| formula | symmetry | theory | result |
|---|---|---|---|
| cubic Ag$_2$Na | No. 227 | DFT-r2SCAN | Ag 4d contribution to N(E$_F$) in states per eV per Ag atom 0.036 |
| ScRuRhAl | F-43m | DFT-r2SCAN | Sc 3d contribution to N(E$_F$) in states per eV per Sc atom 0.42; Ru 4d contribution to N(E$_F$) in states per eV per Ru atom 0.77; Rh 4d contribution to N(E$_F$) in states per eV per Rh atom 0.32; Al 3p contribution to N(E$_F$) in states per eV per Al atom 0.39 |